Computed values

tetragonal YVO$_{2}$Se$_{2}$ [P-4m2, no. 115] was studied in PBE+rVV10L+U (remark: doubtful: it relaxed to a cell whose proportions differ from the given one's by over 8%), where its cell volume equals 117.9 Å³ and its number of atoms in the cell equals 6.
TaHf2S4TeSe [Cm] was studied in HSE06+D3(BJ), where its cell volume equals 390.8 Å³, its number of atoms in the cell equals 18 and its volume per atom equals 21.71 Å³.
orthorhombic SnGe$_{3}$ [Imm2, no. 44] was studied in GGA-PBEsol, where its cell volume equals 410.0 Å³ and its number of formula units Z equals 4.
tetragonal ordered Sn$_{0.5}$Si$_{0.5}$ [I-4m2, no. 119] was studied in GGA-PBE, where its cell volume (4 atoms) equals 87.52 Å³ and its volume per atom equals 21.88 Å³.
orthorhombic PtHfO$_{4}$ [Cmmm, no. 65] was studied in r²SCAN, where its cell volume (12 atoms) equals 141.0 Å³.
orthorhombic Fe$_{2}$CoNi$_{5}$ [Pmmm, no. 47] was studied in GGA-PBEsol, where its cell volume (Z = 1) equals 84.62 Å³.
cubic perovskite MgSnO$_{3}$ was studied in CHGNet 0.3.0 (machine-learned potential), where its cell volume equals 65.39 Å³ and its number of formula units Z equals 1.
Within GGA-PBE, rocksalt GaN [Fm-3m, no. 225] is found to have a cell volume of 78.04 Å³ and a number of atoms in the cell of 8.
monoclinic ZrS$_{2}$ [P2$_{1}$/c, no. 14] was studied in LDA, where its cell volume (12 atoms) equals 233.5 Å³ and its volume per atom equals 19.46 Å³.
Within r²SCAN, Hf3Ta3C5 [Cm] is found to have a cell volume of 280.7 Å³ and a number of atoms in the cell of 22.
orthorhombic BaSr$_{2}$Au$_{4}$ [Immm, no. 71] was studied in r²SCAN, where its cell volume (14 atoms) equals 408.0 Å³.
PbHg4SeTe4 [R3m] was studied in optB88-vdW, where its cell volume (hexagonal axes) equals 1148 Å³ and its number of formula units Z equals 3.